Compound  Symmetry  Method  Lightness in the CIE L*a*b* color space  CIE a*  CIE b*  Chroma in the CIE L*a*b* colour space
Hf$_2$Co  Pnma, orthorhombic  r2SCAN  76  1  -3  3